Task: estimate the r²SCAN+rVV10 result for NiC$_{8}$H$_{12}$S$_{4}$ (space group P$\bar{1}$).
Answer: energy above hull (E$_{hull}$) 99 meV per atom, cohesive energy (E$_{coh}$) 4.39 eV atom⁻¹ and density ρ 1.81 g/cm^3

Task: estimate the r²SCAN+rVV10 result for C$_{5}$H$_{3}$CdN$_{5}$O$_{2}$ (space group P2$_{1}$/c).
Answer: electron occupation of the 4d subshell per cadmium atom 10, mean energy of the filled cadmium 4d states measured from the valence band edge -6.58 eV, electron occupation of the 2p subshell per carbon atom 2.4, mean energy of the filled carbon 2p states measured from the valence band edge -5.61 eV, electron occupation of the 2p subshell per oxygen atom 4.8 and mean energy of the filled oxygen 2p states measured from the valence band edge -3.68 eV